Computed values

DFT-r2SCAN predicts that ordered PbSnSe1.5S0.5 [I4/mmm, no. 139] (remark: doubtful: the cell's symmetry or starting geometry may have kept it from a lower structure) has a conventional cell volume of 443.9 Å³, a number of atoms in the cell of 16 and a volume per atom of 27.74 Å³. r²SCAN+rVV10 predicts that Cs2CoPd2Se4 [Fmmm, no. 69] has a unit cell volume (36 atoms) of 1004 Å³.